First-principles data

When CsNiH (Cmcm) is calculated with PBEsol+DMFT, the linear specific heat coefficient γ is 2.772 mJ/(mol K²).
When ScPdCuAu (F4̄3m) is calculated with r²SCAN, the distance to the convex hull is 121 meV/atom, the cohesive energy per atom is 4.43 eV per atom, the density of states at the Fermi energy is 0.47 per eV per atom, the bare linear specific-heat coefficient γb is 4.40 mJ/(mol K²), the ρ is 10.64 g/cm3 and the formation energy with SOC is -0.582 eV per atom.